First-principles data

Formula, Symmetry, Method, Result
Zn2(PO4)F, C2/c, r2SCAN shifted to the HSE06 gap, refractive index n for 589 nm light polarised nearly normal to the b–c plane 1.68; nb(589 nm) 1.69; refractive index at 589 nm at 7° to the c axis 1.69
monoclinic Rh2CaSb2, "C2/m, #12", r²SCAN, mean Ca Bader volume 14.9 Å³; mean Rh Bader volume 22.4 Å³; mean Sb Bader volume 25.2 Å³